At the DFT-r2SCAN level, Mn$_{5}$Ni$_{8}$Sn$_{3}$ in Pm$\bar{3}$m shows a volume of 13.4 Å³/atom.

According to DFT-HSE06, SbPO4 in Cmcm (remark: doubtful) has a hole mass (harmonic mean over directions) of 0.634 m_e.